Calculated properties

1. AgCrTeF2 in P4/mmm: r2SCAN distance to the convex hull 113 meV/atom, cohesive energy of the solid 3.73 eV/atom, density of states at the Fermi level 0.15 per eV per atom, unenhanced Sommerfeld coefficient γ 1.80 mJ/(mol K²), crystal density 6.00 g cm⁻³, spin-orbit-corrected formation energy per atom -1.648 eV/atom
2. aluminum tetraoxycarbide (Al4CO4) in Cmc21: r2SCAN S_vib(50 K) 2.7 J/(mol K), S_vib(100 K) 17.1 J/(mol K), S_vib(200 K) 62.1 J/(mol K), S_vib(298 K) 109.8 J/(mol K), S_vib(600 K) 230.4 J/(mol K), S_vib(1000 K) 334.8 J/(mol K)